Calculated properties

When TaMoC [P21212] is calculated with r²SCAN, the compression modulus is 297 GPa.

When MgNiSn [P4₂/mnm] is calculated with r²SCAN, the crystal density is 6.17 g cm⁻³, the cohesion energy is 3.42 eV/atom and the density of states at the Fermi level is 0.44 per eV per atom.

We ran r2SCAN+rVV10 on AgCdScI₆ [P312] and found that its electron effective mass is 0.61 m₀.

When LuCu2Si2 [I4/mmm] (on the lattice of CaCu2Si2) is calculated with GGA-PBEsol, the mean nearest-neighbour distance is 2.500 angstrom and the mean Lu-site bond distance (CN = 16) is 3.118 angstrom.

When the (11-20) surface of In2Ga3As5 [R3m] (6.2 Å film) is calculated with DFT-LDA, the surface ionization energy is 5.1 eV.

When YIn₂AlO₆ [R3] is calculated with DFT-LDA, the calculated min. direct gap is 2.723 eV.

We ran r2SCAN+rVV10 on NiMn₂TiO₆ [R3] and found that its crystal density is 5.29 g cm⁻³, its decomposition energy (negative if stable) is 72 meV atom⁻¹ and its cohesion energy is 5.65 eV/atom.

We ran GGA-PBE on Bi5Br9F6 [P31m] and found that its total magnetic moment per atom is 0.0 μB/atom.

We ran r2SCAN linear response on Lu₆VSb₂ [P6̄2m] (transition: Curie) and found that its Curie-Weiss temperature from linear response is 821 K and its magnon bandwidth from linear-response theory is 343 meV.

We ran GGA-PBEsol on SrGaSiH [P3m1] (biaxially strained by +1.2% in the (0001) plane) (remark: doubtful: the gap is so narrow that the bands may be inverted) and found that its electron effective mass is 0.28 m₀.

We ran r²SCAN on BaZn₂Sn₂ [P4/nmm] and found that its shear modulus of elasticity is 26 GPa and its elastic modulus is 66 GPa.

We ran MACE-MPA-0 (machine-learned potential) on hexagonal diamond Si (under uniaxial strain of +1.5% in the [112̄0] direction) and found that its strain energy per atom is 1.930 meV atom⁻¹ and its uniaxial stress σ (positive in tension) is 2.000 GPa.

We ran r²SCAN on CaPdSb [Pnma] and found that its width of the photon-energy range with indefinite permittivity is 0.00 eV, its chroma C* is 9, its L* is 64, its a* is -5, its color coordinate b* is -8 and its lowest plasma energy ħω_p over all polarisations is 3.05 eV.

We ran r2SCAN+rVV10 on Sc(SO4)Cl [P4/nmm] and found that its total magnetic moment per atom is 0.0 μB/atom.

We ran r²SCAN on MnCoIrGe [P4/nmm] and found that its max. atomic moment is 3.49 Bohr magnetons, its net magnetization is 1.14 T, its absolute DOS spin polarization at E_F is 91 % and its magnetic energy difference ΔE = E_other − E_FM (lowest-energy other order) is 76 meV per magnetic atom.

When Al2TeS2 [I41md] is calculated with HSE, the calculated smallest direct band-gap energy E_g,dir is 3.63 eV.